Simulation summary

Crystal & Space group & System & Functional & Remark & Result \\
\hline
GaAlTe₂ & P-6m2, hexagonal & 600 K & r2SCAN+rVV10 & - & phonon frequency below which 50% of the heat is carried 50 cm^-1; phonon frequency below which 90% of the heat is carried 83 cm^-1 \\
CuZnTe₂ & I-42d, tetragonal & (100) slab & r2SCAN+rVV10 & - & vacuum work function 5.47 eV \\
WAlB MAB phase & - & - & DFT-r2SCAN & - & E_form -0.33 eV atom⁻¹ \\
PdPt₂AgB & P4/mmm, tetragonal & - & DFT-r2SCAN & - & Re(ε) at 633 nm -13; optical dielectric constant (imaginary part, 633 nm) 27 \\
C5A3 (Ca₅Al₆O₁₄) & - & - & DFT-r2SCAN & - & static relative permittivity 9.6 \\
Ag₂MnGeTe₄ & I-42m, tetragonal & - & r2SCAN+rVV10 & - & F_vib(50 K) 19 meV/atom; F_vib(100 K) 11 meV/atom; F_vib(200 K) -20 meV/atom; F_vib(298 K) -62 meV/atom; F_vib(600 K) -234 meV/atom; F_vib(1000 K) -523 meV/atom \\
SrZnF4 & Cmc21 & - & DFT-r2SCAN & signs depend on the cell's orientation & electronic contribution to the electro-optic coefficient r42 0.08 pm/V; electronic contribution to the electro-optic coefficient r23 0.08 pm/V; electronic contribution to the electro-optic coefficient r33 -0.07 pm/V; electronic contribution to the electro-optic coefficient r13 -0.01 pm/V; electronic contribution to the electro-optic coefficient r51 -0.01 pm/V \\
ε-VO(PO₄) & Cc, monoclinic & - & DFT-r2SCAN & - & E_above_hull 0.0 meV/atom; atomisation energy per atom 5.61 eV atom⁻¹; density ρ 3.29 g/cc \\
CaF2-type CoSi₂ & - & under uniaxial strain of -3% in the [111] direction & r2SCAN-L & - & DOS within ~0.2 eV of EF 0.344 states/eV per atom; mean magnitude of the group velocity on the Fermi surface 7.309 10⁵ m/s; strain energy 9.735 meV/atom; uniaxial stress (tension positive) -7.856 GPa \\
As16Te3 & R-3m & - & r2SCAN+rVV10 & - & bare Drude plasma energy 1.59 eV; lowest unscreened intraband plasma energy over electric-field directions 1.00 eV; energy of the lowest-lying plasmon 18.67 eV; solar-weighted absorptance of an optically thick sample 39 %; luminous transmittance T_lum for a 10 nm thin film 12 %; spectral width of the hyperbolic regime 0.00 eV \\
Mg₂Au₃Ag₃ & Immm, orthorhombic & substitutional Hg on the Au site (14-fold site), sublattice concentration 1/12 & DFT (LDA) & - & DOS within ~0.4 eV of EF 0.288 states/eV per atom \\
NbW₂Co₄ & I4mm, tetragonal & - & DFT-PBEsol & - & E_form 0.17 eV atom⁻¹ \\
AgIn3P2Se2 & P-4m2 & - & DFT-HSE06 & - & calculated minimum direct band gap 0.94 eV; calculated band gap with SOC 0.89 eV \\
Ir(001)/LaOBr(001) (matlockite structure) interface & - & - & r2SCAN+rVV10 & - & equilibrium interface separation deq 2.45 Å \\
Pr2Te4O11 & C2/c & - & DFT-r2SCAN & - & ⟨q_Bader⟩(Pr) 2.33 e; ⟨q_Bader⟩(Te) 2.34 e; ⟨q_Bader⟩(O) -1.28 e \\
Fr₂NaGaCl₆ & Fm-3m, cubic & - & r2SCAN+rVV10 shifted to the HSE06 gap & - & n∞ 1.76; optical permittivity ε_opt 3.10; refractive index n (λ = 589 nm) 1.79; Abbe's number 42; absorption threshold for vertical transitions at α = 1 μm⁻¹ 4.49 eV; calculated blueshift of the absorption onset from the bandgap 0.26 eV \\